Simulation summary

SevenNet-l3i5 (machine-learned potential) predicts that orthorhombic Na4Mg2SeS3 (Pmm2) has a unit cell volume of 260.6 Å³ and a number of atoms in the cell of 10.